Calculations on monoclinic CrRhSe4 in C2/m with r2SCAN+rVV10 yield a largest local spin moment inside an integration sphere of 2.71 μ_B.